Calculated properties

V3AlS6 (No. 2) (double counting: fixed, bands: pbesol, kelvin: 600) was studied in PBEsol+DMFT at 600 K with a fixed double counting, paramagnetic, where its paramagnet's gap by DMFT equals 0.0 eV, its paramagnet's largest lasting local moment along one axis by DMFT equals 2.04 μB and its largest instantaneous local moment along one axis by DMFT equals 2.47 μB.
Within PBEsol+DMFT at 600 K with a fixed double counting, paramagnetic, Rh2CoSr7 (No. 36) (double counting: fixed, bands: pbesol, kelvin: 600) is found to have a paramagnet's gap by DMFT of 0.0 eV, a mass enhancement by DMFT of 4.27, an electronic heat capacity coefficient γ by DMFT, per formula unit of 135.1 mJ/(mol K²), a paramagnet's largest lasting local moment along one axis by DMFT of 1.62 μB and a largest instantaneous local moment along one axis by DMFT of 1.78 μB.